Calculated properties

orthorhombic Sr-Mg-In compound SrMgIn2 [Cmcm] / DFT (r2SCAN) / plasma frequency: 3.94 eV / rms Fermi velocity: 6.42 ×10⁵ m/s / resistivity times mean free path: 21.1 ×10⁻¹⁶ Ω m² / lowest plasma frequency: 3.56 eV / highest plasma frequency: 4.37 eV / resistivity times mean free path along best axis: 17.8 ×10⁻¹⁶ Ω m²
rhombohedral N1 O1 Zr6 [R32] / DFT (r2SCAN) / plasma frequency: 1.88 eV / rms Fermi velocity: 1.81 ×10⁵ m/s / resistivity times mean free path: 27.0 ×10⁻¹⁶ Ω m² / lowest plasma frequency: 1.75 eV / highest plasma frequency: 1.94 eV / resistivity times mean free path along best axis: 25.1 ×10⁻¹⁶ Ω m²
orthorhombic tricopper silicide (Cu3Si) [Pmm2] / DFT (r2SCAN) / plasma frequency: 7.42 eV / rms Fermi velocity: 9.83 ×10⁵ m/s / resistivity times mean free path: 9.02 ×10⁻¹⁶ Ω m² / lowest plasma frequency: 7.07 eV / highest plasma frequency: 7.60 eV / resistivity times mean free path along best axis: 8.53 ×10⁻¹⁶ Ω m²
trigonal zirconium germanide (Zr10Ge7) [P-31m] / DFT (r2SCAN) / plasma frequency: 2.44 eV / rms Fermi velocity: 3.14 ×10⁵ m/s / resistivity times mean free path: 27.8 ×10⁻¹⁶ Ω m² / lowest plasma frequency: 1.77 eV / highest plasma frequency: 3.41 eV / resistivity times mean free path along best axis: 15.6 ×10⁻¹⁶ Ω m²
La2Pd3GaAs4 [P-4m2] / DFT (r2SCAN) / plasma frequency: 3.39 eV / rms Fermi velocity: 4.25 ×10⁵ m/s / resistivity times mean free path: 20.4 ×10⁻¹⁶ Ω m² / lowest plasma frequency: 2.14 eV / highest plasma frequency: 3.87 eV / resistivity times mean free path along best axis: 16.2 ×10⁻¹⁶ Ω m²
triclinic cesium silver rhenium bromide (CsAg2ReBr8) [P-1] / r²SCAN+rVV10 / plasma frequency: 1.14 eV / rms Fermi velocity: 2.03 ×10⁵ m/s / resistivity times mean free path: 86.7 ×10⁻¹⁶ Ω m² / lowest plasma frequency: 0.43 eV / highest plasma frequency: 1.86 eV / resistivity times mean free path along best axis: 36.8 ×10⁻¹⁶ Ω m²
rhombohedral La-Ni-Ag compound La3Ni8Ag [R3m] / DFT (r2SCAN) / plasma frequency: 1.83 eV / rms Fermi velocity: 1.86 ×10⁵ m/s / resistivity times mean free path: 28.8 ×10⁻¹⁶ Ω m² / lowest plasma frequency: 1.68 eV / highest plasma frequency: 1.91 eV / resistivity times mean free path along best axis: 26.7 ×10⁻¹⁶ Ω m²
orthorhombic strontium iridium antimonide (SrIrSb) [Pnma] / DFT (r2SCAN) / plasma frequency: 3.46 eV / rms Fermi velocity: 4.47 ×10⁵ m/s / resistivity times mean free path: 19.5 ×10⁻¹⁶ Ω m² / lowest plasma frequency: 2.84 eV / highest plasma frequency: 4.19 eV / resistivity times mean free path along best axis: 14.3 ×10⁻¹⁶ Ω m²